Calculated properties

r²SCAN+rVV10 gives Y4NCl6 [Pbam] a ħω_p of 1.68 eV, an RMS Fermi velocity of 3.49 ×10⁵ m/s, a ρλ of 69.8 ×10⁻¹⁶ Ω m², a lowest Drude plasma frequency of 0.55 eV, a largest principal plasma frequency of 2.81 eV and a ρλ product along the best axis of 26.0 ×10⁻¹⁶ Ω m². r2SCAN meta-GGA predicts that Mn5V6Ge [Immm] has a ħω_p of 3.53 eV, an RMS Fermi velocity of 3.06 ×10⁵ m/s, a ρλ of 14.4 ×10⁻¹⁶ Ω m², a lowest Drude plasma frequency of 2.89 eV, a largest principal plasma frequency of 3.99 eV and a ρλ product along the best axis of 11.8 ×10⁻¹⁶ Ω m². r2SCAN meta-GGA gives CaIn6Sn2 [P-3m1] a ħω_p of 5.70 eV, an RMS Fermi velocity of 8.84 ×10⁵ m/s, a ρλ of 15.1 ×10⁻¹⁶ Ω m², a lowest Drude plasma frequency of 3.61 eV, a largest principal plasma frequency of 6.49 eV and a ρλ product along the best axis of 12.0 ×10⁻¹⁶ Ω m². r2SCAN meta-GGA gives Sn3Pt4YSr2 [P-4m2] a ħω_p of 3.43 eV, an RMS Fermi velocity of 5.15 ×10⁵ m/s, a ρλ of 22.3 ×10⁻¹⁶ Ω m², a lowest Drude plasma frequency of 2.33 eV, a largest principal plasma frequency of 3.87 eV and a ρλ product along the best axis of 17.4 ×10⁻¹⁶ Ω m².